{"formula": "MgNb4VO12", "sg": "P1", "xc": "r²SCAN+U", "calculated E_g of the non-polar reference phase [eV]": 0.86}
{"formula": "GaS", "sg": "R3m", "xc": "r²SCAN+rVV10", "calculated E_g of the non-polar reference phase [eV]": 1.94}